DFT results

KCuH2 (space group C2/c) by r2SCAN => volume of the conventional unit cell (Z = 4) 252.6 Å³
CdSnPAs (space group R3m) by PBE+D3 => volume of the conventional unit cell (hexagonal axes) 332.0 Å³, number of formula units Z 3, volume per atom 27.66 Å³
ZnCd2In3P3Se3 (space group Cm) by r2SCAN => volume of the unit cell 626.0 Å³, number of atoms in the cell 24
SrNi3Ge2 (space group P63/mmc) by r2SCAN => unit cell volume (12 atoms) 199.1 Å³, volume per atom 16.59 Å³
Ga3B2As4Sb (space group R3m) by PBE => volume of the conventional unit cell (hexagonal axes) 624.4 Å³, number of atoms in the cell 30
ScInN2 (space group R-3m) by PET-OMAD-S (machine-learned potential) => unit cell volume (hexagonal axes) 284.3 Å³, number of formula units Z 6, volume per atom 11.85 Å³
BaTa2O6 (space group Pbam) by HSEsol => unit cell volume (18 atoms) 243.0 Å³
Sc2HfO5 (space group Cmcm) by PBEsol => cell volume V (Z = 4) 424.0 Å³
Y3Ir2PdAl3 (space group P-62m) by r2SCAN => volume of the unit cell (9 atoms) 173.3 Å³, volume per atom 19.26 Å³
MgBeZn4Se2Te4 (space group Cm) by r²SCAN-L => volume of the conventional unit cell 626.1 Å³, number of atoms in the cell 24, volume per atom 26.09 Å³
Sr3Fe2CuO8 (space group Pmmm) by CHGNet 0.3.0 (machine-learned potential) => unit-cell volume 177.4 Å³, number of atoms in the cell 14
HfZr2TiSi4 (space group Pm) by PET-OMAD-S (machine-learned potential) => cell volume V 263.8 Å³, number of formula units Z 2